Simulation summary

InGa$_2$Al$_3$P$_6$ (Cm) / PET-OMat-S+D3(BJ) (machine-learned potential) / unit-cell volume (24 atoms) 504.0 Å³ / volume per atom 21.00 Å³
CoNiAsI (P3m1) / DFT (LDA) / unit cell volume 77.32 Å³ / number of formula units Z 1
LiSnF$_3$ (R$\bar{3}$) / HSE06+D3 / unit cell volume (hexagonal axes, 30 atoms) 384.9 Å³
MgSnO$_2$ (P4mm) / optB88-vdW / volume of the conventional unit cell (4 atoms) 72.73 Å³ / volume per atom 18.18 Å³